Calculated properties

CsTaBr3 (P63/mmc)
functional: r2SCAN
unit cell volume: 319.9 Å³
number of atoms in the cell: 10
volume per atom: 31.99 Å³

CoOs3Al5 (Cmcm, #63)
functional: r2SCAN
unit cell volume (Z = 4): 475.6 Å³

ScAl3N4 (Pm-3m, #221)
functional: r2SCAN
unit cell volume: 73.46 Å³
number of formula units Z: 1

La4IrSn3 (Pmm2)
functional: r2SCAN
unit cell volume: 242.1 Å³
number of atoms in the cell: 8